Simulation summary

| compound | method | remark | static permittivity of the film's bulk crystal along the normal | electronic permittivity of the film's bulk crystal along the normal |
|---|---|---|---|---|
| AlN(10-10) [P63mc]/TiN(100) [Fm-3m] interface | r2SCAN+rVV10 | this method missed its lab check | 7.74 | 4.19 |
| BN(110) [F-43m]/NiSi2(110) [Fm-3m] interface | r2SCAN+rVV10 | this method missed its lab check | 6.94 | 4.47 |
| ScAl3N4(010) [Cm]/1L WS2 interface | r2SCAN+rVV10 | this method missed its lab check | 9.08 | 4.82 |